r2SCAN, harmonic run on NaNbN2 (R-3m) finished: lowest optical phonon at Γ (negative if imaginary) by r2SCAN = -140 cm⁻¹, highest phonon at Γ without the LO shift by r2SCAN = 661 cm⁻¹, lowest phonon among the waves that double the cell (negative if imaginary) by r2SCAN = -155 cm⁻¹, most imaginary phonon (negative, or 0 if there is none) by r2SCAN = -155 cm⁻¹, top of the phonon spectrum by r2SCAN = 691 cm⁻¹
r2SCAN shifted to the HSE06 gap run on YbO₃H₃ (No. 148) finished: refractive index at long wavelengths = 1.59, electronic permittivity = 2.53, refractive index at 589 nm = 1.60, birefringence at long wavelengths = 0.001, birefringence at 589 nm = 0.001, Abbe number = 74
r2SCAN run on CoTaB₂ (No. 62) finished: states at the Fermi level per eV per atom of its element (Ta 5d) = 0.37, states at the Fermi level per eV per atom of its element (Co 3d) = 0.70, states at the Fermi level per eV per atom of its element (B 2p) = 0.088
PBEsol run on ZnNiPtMg (No. 119) finished: volume = 14 Å³ per atom
r2SCAN run on CrLaGe₃ (No. 194) finished: electrons per atom (filled shells, Ge 4s) = 1.3, band centre from the Fermi level (filled shells, Ge 4s) = -9.06 eV, electrons per atom (filled shells, Ge 4p) = 2.7, band centre from the Fermi level (filled shells, Ge 4p) = -3.36 eV
r2SCAN run on Ru₄Sr₄O₁₁ (No. 1) finished: log moment slope with log volume = -0.02, hydrostatic bulk modulus = 150 GPa
r2SCAN run on Er-124 (Cu₄ErBa₂O₈), (110) face, top layer CuO, then O finished: surface energy = 1.1 J/m²
r2SCAN+rVV10 run on Au₂BaBr₈ (No. 97) finished: hole mass (in the ab plane) = 4.0 m_e, hole mass (along c) = 2.2 m_e
HSE06 run on C₁₀H₁₀ClFN₂OS (No. 2) finished: calculated least direct gap = 3.70 eV, calculated band gap with spin-orbit coupling = 3.68 eV
HISS run on Nb₂YO₆ (No. 12), (010) face, film 5.7 angstroms in thickness finished: calculated band gap = 0.0 eV
r2SCAN run on bulk 2H-tungsten disulphide, diffusion of interstitial boron, 1- charge state finished: migration barrier (within the (0 0 1) plane) = 1.57 eV, upper bound on the migration barrier (in all three dimensions) = 2.07 eV
r2SCAN+rVV10 run on BiScCa (No. 139) finished: elongation of the equilibrium shape = 1, flatness of the equilibrium shape = 1.483, share of the equilibrium shape on its main form of face = 52 %, mean surface energy of the equilibrium shape = 0.74 J/m², formation energy of a 5 nm particle = -0.655 eV per atom, sphericity of the equilibrium shape = 0.88